DFT results

crystal	symmetry	functional	strongest infrared line [cm-1]	strongest infrared line's intensity [km/mol]	total infrared intensity [km/mol]	highest polar longitudinal frequency [cm-1]
In3AsTeSe2	Cm	r²SCAN+rVV10 and r²SCAN	155	216	1216	247